Calculated properties

r²SCAN predicts that Rh2PtZn3 in P4/mmm has a plasma frequency of 5.97 eV, a rms Fermi velocity of 7.49 ×10⁵ m/s, a resistivity times mean free path of 10.9 ×10⁻¹⁶ Ω m², a lowest plasma frequency of 5.20 eV, a highest plasma frequency of 6.32 eV and a resistivity times mean free path along best axis of 9.71 ×10⁻¹⁶ Ω m².